r2SCAN+rVV10 run on TaSbF10 in P-1 finished: phonon entropy S_ph(50 K) = 40 J/(mol K), phonon entropy S_ph(100 K) = 107 J/(mol K), phonon entropy S_ph(200 K) = 224 J/(mol K), phonon entropy S_ph(298 K) = 312 J/(mol K), phonon entropy S_ph(600 K) = 496 J/(mol K), phonon entropy S_ph(1000 K) = 643 J/(mol K)